DFT results

## nalipoite (Li<sub>2</sub>NaPO<sub>4</sub>)
HSE06 results
electronic permittivity: 2.34
refractive index: 1.53
birefringence: 0.006
reflectance below the gap: 0.044
electronic polarisability: 6.17 Å³ per formula unit
measured: refractive index = 1.54 (nalipoite, single crystal, at 589 nm, middle principal value)

## Rb2SnSi3O9 in P63/m, 119Sn Mössbauer spectrum
r2SCAN results
isomer shift against CaSnO3 or SnO2 (Sn): -0.26 mm/s
quadrupole splitting (Sn): 0.18 mm/s
field gradient Vzz (Sn): -2.22 ×10²¹ V/m²
field gradient's asymmetry (Sn): 0.00

## C<sub>8</sub>H<sub>8</sub>BrN<sub>3</sub>O<sub>2</sub>S in #2
r2SCAN+rVV10 results
mean electron mass: 8.40 m_e

## CuRaS<sub>3</sub> in #4
r2SCAN+rVV10 results
volume: 25.3 Å³/atom